First-principles data

| Crystal | Space group | Case | Method | Remark | Result |
|---|---|---|---|---|---|
| BMo2Ru6 | Fm-3m, #225 | - | r2SCAN | metallic, and in good metals electrons carry most of the heat | bulk over shear modulus 1.88; longitudinal sound speed 6.81 km/s; transverse sound speed 3.80 km/s; mean sound speed 4.23 km/s; Debye temperature 532 K; minimum lattice thermal conductivity 1.4 W/(m K) |
| AuCaPd | Imma, #74 | - | r2SCAN | - | density 9.564 g/cm³; mean distance to the nearest neighbour 2.911 Å; lattice constant a 5.532 Å; lattice constant b 5.549 Å; lattice constant c 7.772 Å; mean distance from the Au site to its 6 nearest neighbours 2.761 Å |
| HgK2Na2Sb2 | R-3m, #166 | - | r²SCAN+rVV10 | - | field gradient Vzz (K) 0.82 ×10²¹ V/m²; field gradient's asymmetry (K) 0.00; quadrupole coupling size (K) 1.20 MHz; highest NQR line (K) 0.598 MHz; field gradient Vzz (Na) 1.32 ×10²¹ V/m²; field gradient's asymmetry (Na) 0.00 |
| CuZn3Te4 | P-43m | -2% biaxial strain in the (110) plane | PBEsol | - | lowest optical phonon at the zone centre (negative if imaginary) 51.91 cm⁻¹ |
| Al3Pd2Zn | P4/mmm, #123 | - | r2SCAN | - | mean Bader charge (Pd) -1.88 e; mean Bader charge (Zn) -0.62 e; mean Bader charge (Al) 1.46 e |
| Al2BaGeS6 | P1, #1 | at T = 300 K | r2SCAN | - | median free path (heat carriers) 11 nm; median speed (heat carriers) 1.9 km/s; median lifetime (heat carriers) 5.2 ps |
| Al4Se7Sn | Pc, #7 | selenium-on-tin antisite defect (Se(Sn)) | DD-RSH-CAM | further charges may be stable | transition level above valence band (+2/+1) 0.58 eV; transition level below conduction band (+2/+1) 3.07 eV; transition level above valence band (+1/0) 0.91 eV; transition level below conduction band (+1/0) 2.74 eV; transition level above valence band (0/-2) 1.78 eV; transition level below conduction band (0/-2) 1.87 eV |
| CoMn2S8Ti2 | C2/m, #12 | at T = 300 K | r2SCAN | - | frequency below which heat is carried in 100 nm grains (50%) 71 cm-1; frequency below which heat is carried in 100 nm grains (90%) 168 cm-1 |